Calculated properties

r²SCAN predicts that beta-indium triiodide has a density of 4.34 g/cm³, an energy above competing phases of 12 meV/atom and a cohesive energy of 2.16 eV/atom. Measurements on it find a density of 4.69 g/cm³ (monoclinic, 298 K) and a cohesive energy of 2.06 eV per atom (heats of formation).
r²SCAN gives As2 Hf1 Rh7 (space group I4/mmm) a plasma frequency of 3.95 eV, a rms Fermi velocity of 3.65 ×10⁵ m/s, a resistivity times mean free path of 13.4 ×10⁻¹⁶ Ω m², a lowest plasma frequency of 2.78 eV, a highest plasma frequency of 4.42 eV and a resistivity times mean free path along best axis of 10.8 ×10⁻¹⁶ Ω m².